Simulation summary

monoclinic Bi<sub>2</sub>MnScO<sub>6</sub> [C2/c, no. 15] by r2SCAN+U => hole mass (at 14° from [101]) 5.8 m_e, hole mass (along b) 8.8 m_e, hole mass (at 15° from [10−1]) 9.9 m_e
orthorhombic FePt<sub>2</sub>Ni<sub>5</sub> [Cmmm, no. 65], neutral point defect V<sub>Ni</sub> (site 3 of 3), 32-atom simulation cell by DFT (PBEsol) => mean outward shift of the defect site's first shell of neighbours -0.018 Å, largest shift of a host atom 0.080 Å
cubic Ba<sub>6</sub>ThO<sub>8</sub> [Fm-3m, no. 225] by DD-r2SCANH with spin-orbit coupling => computed band gap 5.09 eV
tetragonal La<sub>2</sub>Ni<sub>2</sub>Sn [P4/mbm, no. 127] by PBEsol+DMFT => largest lasting moment of a d shell in the paramagnet 0.072 μB, largest instantaneous moment of a d shell 0.998 μB